DFT results

[r²SCAN+rVV10] rhombohedral YOF(0001)/rhombohedral RbLuS2(0001) interface: work of separation = 0.220 J/m², shortest distance across = 3.13 Å, interface dipole = 0.347 eV
[r²SCAN+rVV10] Fm-3m HfB12(110) on Cmc21 Rb2S3(100) (remark: this method failed a lab check: work of separation): work of separation = 1.72 J/m²